Simulation summary

monoclinic Ca2Te2O7 (#8) | r2SCAN meta-GGA (remark: elastically unstable) | elastic constant (C46): 29.1 GPa
tetragonal Ti2FePtSb2 (#122) | r2SCAN meta-GGA (remark: signs depend on the cell's orientation) | ions' part of the Pockels coefficient (r63): 1.56 pm/V | ions' part of the Pockels coefficient (r41): 0.95 pm/V
full-Heusler Co2ZrSn | r2SCAN meta-GGA | log moment slope with log volume: 1.19 | hydrostatic bulk modulus: 161 GPa
tetragonal V5Mn4Ir (#123) | r2SCAN meta-GGA | wavelength (dip in reflectance): 460 nm | reflectance (dip in reflectance): 49 %
melt-quenched amorphous Ge5Sb27Se68 | r²SCAN+rVV10 (remark: a learned potential made the glass) | density: 4.95 g/cm³
(001) monoclinic Y2PtSi surface (#11), 7.3 Å thin film | HSEsol+SOC (remark: doubtful) | work function: 2.6 eV
tetragonal SrPt2GaAl (#119), point defect Co(Pt), on 1 of 10 sublattice sites | TM | density of states within about 0.4 eV of the Fermi level: 0.512 states/eV per atom
monoclinic KTl3U2S6 (#12) | r²SCAN+rVV10 | field gradient Vzz (K): 2.70 ×10²¹ V/m² | field gradient's asymmetry (K): 0.56 | quadrupole coupling size (K): 3.93 MHz | highest NQR line (K): 2.07 MHz
hexagonal Ti5Zn (#189) | r2SCAN meta-GGA | log moment slope with log volume: 24.6 | hydrostatic bulk modulus: 115 GPa
rhombohedral MgHfO3 (#161) | r2SCAN meta-GGA | depth of the self-trapped hole's level: 2.14 eV | hole self-trapping energy: 0.80 eV | depth of the level of a hole self-trapped on O: 2.14 eV
monoclinic Rb2NaAl6F21 (#5), point defect Al(Na) | r²SCAN with HSE06 band edges (remark: further charges may be stable; By its imaginary polar vibration the perfect crystal would distort at 0 K, and these numbers are for the undistorted form) | transition level above valence band (+2/0): 7.58 eV | transition level below conduction band (+2/0): 1.98 eV
tetragonal K5HfO3N (#129) | r2SCAN meta-GGA | volume: 28 Å³ per atom